Simulation summary

Task: estimate the r2SCAN result for ZrPt₄Zn₃ (space group Pmma, #51).
Answer: ΔE_hull 27 meV/atom, atomisation energy per atom 4.88 eV/atom, D(E_F) 0.22 per eV per atom, γ_band 4.24 mJ/(mol K²), calculated density 14.47 g cm⁻³ and formation energy per atom including spin-orbit coupling -0.748 eV/atom

Q: What does r2SCAN give for ordered Rb₀.₅K₀.₅TlPb (space group P4mm, #99)?
A: The ΔE_hull is 1 meV/atom, the atomisation energy per atom is 2.14 eV/atom, the D(E_F) is 0.25 per eV per atom, the γ_band is 1.74 mJ/(mol K²), the calculated density is 6.95 g cm⁻³ and the formation energy per atom including spin-orbit coupling is -0.288 eV/atom.

Q: What does r2SCAN give for PtCu₅Al₂ (space group Pbam, #55)?
A: The ΔE_hull is 49 meV/atom, the atomisation energy per atom is 4.38 eV/atom, the D(E_F) is 0.32 per eV per atom, the γ_band is 6.08 mJ/(mol K²), the calculated density is 9.35 g cm⁻³ and the formation energy per atom including spin-orbit coupling is -0.334 eV/atom.

Task: estimate the r2SCAN result for CaYB12 (space group P4/mmm).
Answer: ΔE_hull 0.0 meV/atom, atomisation energy per atom 6.23 eV/atom, D(E_F) 0.07 per eV per atom, γ_band 2.4 mJ/(mol K²) and calculated density 3.10 g cm⁻³

Task: estimate the r2SCAN result for Ba₂Pt₄AgSn₃ (space group P4̄m2, #115).
Answer: ΔE_hull 38 meV/atom, atomisation energy per atom 4.69 eV/atom, D(E_F) 0.49 per eV per atom, γ_band 11.5 mJ/(mol K²), calculated density 10.52 g cm⁻³ and formation energy per atom including spin-orbit coupling -0.709 eV/atom

Task: estimate the r2SCAN result for La₃CrIn₃Ge₂ (space group P6̄2m, #189).
Answer: ΔE_hull 23 meV/atom, atomisation energy per atom 4.04 eV/atom, D(E_F) 0.33 per eV per atom, γ_band 6.93 mJ/(mol K²) and calculated density 7.00 g cm⁻³

Task: estimate the r2SCAN result for Mn₂RhIr₉ (space group P4/mmm, #123).
Answer: ΔE_hull 23 meV/atom, atomisation energy per atom 6.49 eV/atom, D(E_F) 0.88 per eV per atom, γ_band 24.7 mJ/(mol K²), calculated density 19.24 g cm⁻³ and formation energy per atom including spin-orbit coupling -0.165 eV/atom

Q: What does r²SCAN+rVV10 give for PtNb₈Se₂₀ (space group C2/m, #12)?
A: The ΔE_hull is 0.0 meV/atom, the atomisation energy per atom is 4.84 eV/atom, the D(E_F) is 0.24 per eV per atom, the γ_band is 16.5 mJ/(mol K²), the calculated density is 6.38 g cm⁻³ and the formation energy per atom including spin-orbit coupling is -0.891 eV/atom.

Task: estimate the r2SCAN result for Sr₂Ir₂Al₃ (space group C2/m, #12).
Answer: ΔE_hull 21 meV/atom, atomisation energy per atom 4.78 eV/atom, D(E_F) 0.51 per eV per atom, γ_band 8.40 mJ/(mol K²), calculated density 6.97 g cm⁻³ and formation energy per atom including spin-orbit coupling -0.676 eV/atom

Task: estimate the r2SCAN result for LaAgGa2 (space group Pnma).
Answer: ΔE_hull 38 meV/atom, atomisation energy per atom 3.70 eV/atom, D(E_F) 0.10 per eV per atom, γ_band 0.92 mJ/(mol K²) and calculated density 7.58 g cm⁻³

Q: What does r²SCAN+rVV10 give for BaBi2Sb (space group C2/m)?
A: The ΔE_hull is 76 meV/atom, the atomisation energy per atom is 3.10 eV/atom, the D(E_F) is 0.37 per eV per atom, the γ_band is 3.52 mJ/(mol K²), the calculated density is 8.04 g cm⁻³ and the formation energy per atom including spin-orbit coupling is -0.577 eV/atom.

Q: What does r2SCAN give for HfRh₂Pd (space group P4/mmm, #123)?
A: The ΔE_hull is 41 meV/atom, the atomisation energy per atom is 6.11 eV/atom, the D(E_F) is 0.84 per eV per atom, the γ_band is 7.92 mJ/(mol K²), the calculated density is 13.37 g cm⁻³ and the formation energy per atom including spin-orbit coupling is -0.775 eV/atom.

Q: What does r2SCAN give for Na₃Np₃PuS₈ (space group R3̄m, #166)?
A: The ΔE_hull is 29 meV/atom, the atomisation energy per atom is 4.79 eV/atom, the D(E_F) is 0.46 per eV per atom, the γ_band is 16.4 mJ/(mol K²), the calculated density is 5.60 g cm⁻³ and the formation energy per atom including spin-orbit coupling is -1.864 eV/atom.

Task: estimate the r2SCAN result for SrMgCu (space group Immm).
Answer: ΔE_hull 65 meV/atom, atomisation energy per atom 2.50 eV/atom, D(E_F) 0.57 per eV per atom, γ_band 4.05 mJ/(mol K²) and calculated density 3.63 g cm⁻³

Task: estimate the r2SCAN result for La₈Zn₂Al (space group C2/m, #12).
Answer: ΔE_hull 44 meV/atom, atomisation energy per atom 3.63 eV/atom, D(E_F) 0.96 per eV per atom, γ_band 25.0 mJ/(mol K²) and calculated density 6.06 g cm⁻³

Q: What does r2SCAN give for Sr₆Sn₂Si (space group P6̄2m, #189)?
A: The ΔE_hull is 38 meV/atom, the atomisation energy per atom is 3.06 eV/atom, the D(E_F) is 0.016 per eV per atom, the γ_band is 0.36 mJ/(mol K²), the calculated density is 3.97 g cm⁻³ and the formation energy per atom including spin-orbit coupling is -0.619 eV/atom.

Task: estimate the r2SCAN result for C14 CaAl₂.
Answer: ΔE_hull 16 meV/atom, atomisation energy per atom 3.44 eV/atom, D(E_F) 0.44 per eV per atom, γ_band 3.12 mJ/(mol K²) and calculated density 2.45 g cm⁻³
Experimentally, CaAl2 (Fd-3m) has a density of 2.405 g/cm³ (X-ray density).

Task: estimate the r2SCAN result for YSc₄Si₄ (space group P2₁2₁2₁, #19).
Answer: ΔE_hull 15 meV/atom, atomisation energy per atom 5.18 eV/atom, D(E_F) 0.74 per eV per atom, γ_band 15.75 mJ/(mol K²) and calculated density 3.56 g cm⁻³

Task: estimate the r2SCAN result for Y₃ScPd₄ (space group Pmmm, #47).
Answer: ΔE_hull 39 meV/atom, atomisation energy per atom 4.98 eV/atom, D(E_F) 0.59 per eV per atom, γ_band 11.04 mJ/(mol K²) and calculated density 7.45 g cm⁻³

Task: estimate the r²SCAN+rVV10 result for La3GaSb (space group P21/m).
Answer: ΔE_hull 25 meV/atom, atomisation energy per atom 4.61 eV/atom, D(E_F) 0.45 per eV per atom, γ_band 5.30 mJ/(mol K²), calculated density 6.33 g cm⁻³ and formation energy per atom including spin-orbit coupling -0.907 eV/atom

Task: estimate the r2SCAN result for Tb₃Ir₃Ga₈ (space group Immm, #71) (remark: 4f levels left out).
Answer: ΔE_hull 59 meV/atom, D(E_F) 0.44 per eV per atom, γ_band 14.4 mJ/(mol K²), calculated density 10.65 g cm⁻³ and formation energy per atom including spin-orbit coupling -0.751 eV/atom

Q: What does r2SCAN give for Sc₅CoIn₂ (space group Pbam, #55)?
A: The ΔE_hull is 69 meV/atom, the atomisation energy per atom is 4.07 eV/atom, the D(E_F) is 0.62 per eV per atom, the γ_band is 11.60 mJ/(mol K²) and the calculated density is 4.96 g cm⁻³.

Task: estimate the r²SCAN+rVV10 result for K₂TlCu₂Cl₆ (space group P1̄, #2).
Answer: ΔE_hull 47 meV/atom, atomisation energy per atom 3.21 eV/atom, D(E_F) 0.43 per eV per atom, γ_band 11.0 mJ/(mol K²), calculated density 3.45 g cm⁻³ and formation energy per atom including spin-orbit coupling -1.343 eV/atom

Task: estimate the r²SCAN+rVV10 result for RbLuCuTe₃ (space group Cmcm, #63).
Answer: ΔE_hull 30 meV/atom, atomisation energy per atom 3.88 eV/atom, D(E_F) 0.48 per eV per atom, γ_band 6.84 mJ/(mol K²), calculated density 6.21 g cm⁻³ and formation energy per atom including spin-orbit coupling -1.041 eV/atom

Q: What does r2SCAN give for BiRhIrO₆ (space group P4₂nm, #102)?
A: The ΔE_hull is 91 meV/atom, the atomisation energy per atom is 4.48 eV/atom, the D(E_F) is 0.37 per eV per atom, the γ_band is 7.83 mJ/(mol K²), the calculated density is 9.31 g cm⁻³ and the formation energy per atom including spin-orbit coupling is -0.893 eV/atom.

Task: estimate the r2SCAN result for Pd3Au2Sn8 (space group Cmmm).
Answer: ΔE_hull 132 meV/atom, atomisation energy per atom 3.63 eV/atom, D(E_F) 0.45 per eV per atom, γ_band 13.8 mJ/(mol K²), calculated density 9.30 g cm⁻³ and formation energy per atom including spin-orbit coupling -0.146 eV/atom

Q: What does r2SCAN give for Ti₅FeIr₄ (space group P4/mmm, #123)?
A: The ΔE_hull is 38 meV/atom, the atomisation energy per atom is 6.46 eV/atom, the D(E_F) is 0.77 per eV per atom, the γ_band is 18.0 mJ/(mol K²), the calculated density is 12.15 g cm⁻³ and the formation energy per atom including spin-orbit coupling is -0.799 eV/atom.

Q: What does r2SCAN give for Ni₈GaGe₂ (space group C2/m, #12)?
A: The ΔE_hull is 72 meV/atom, the atomisation energy per atom is 4.54 eV/atom, the D(E_F) is 0.72 per eV per atom, the γ_band is 18.7 mJ/(mol K²) and the calculated density is 9.14 g cm⁻³.

Q: What does r2SCAN give for W7Cr6 (space group R-3m)?
A: The ΔE_hull is 254 meV/atom, the atomisation energy per atom is 5.65 eV/atom, the D(E_F) is 1.13 per eV per atom, the γ_band is 34.6 mJ/(mol K²), the calculated density is 14.65 g cm⁻³ and the formation energy per atom including spin-orbit coupling is 0.247 eV/atom.

Task: estimate the r2SCAN result for Cu3Ti3S8 (space group R-3m).
Answer: ΔE_hull 10 meV/atom, atomisation energy per atom 4.60 eV/atom, D(E_F) 0.37 per eV per atom, γ_band 12.0 mJ/(mol K²) and calculated density 3.97 g cm⁻³

Task: estimate the r2SCAN result for Zr₂Pd₅Pt₅ (space group C2/m, #12).
Answer: ΔE_hull 18 meV/atom, atomisation energy per atom 5.74 eV/atom, D(E_F) 0.58 per eV per atom, γ_band 16.4 mJ/(mol K²), calculated density 14.76 g cm⁻³ and formation energy per atom including spin-orbit coupling -0.697 eV/atom

Q: What does r²SCAN+rVV10 give for ZrNbSe4 (space group C2/m)?
A: The ΔE_hull is 60 meV/atom, the atomisation energy per atom is 5.16 eV/atom, the D(E_F) is 0.40 per eV per atom, the γ_band is 5.70 mJ/(mol K²) and the calculated density is 5.85 g cm⁻³.